Calculated properties

Formula; Space group; Case; Method; Energy given off on taking up O2 [eV per molecule]; Mass that the first step takes up as O2 [%]
Ta4BeGa; P4/mcc; species: O2; DFT-r2SCAN; 10.21; 2.0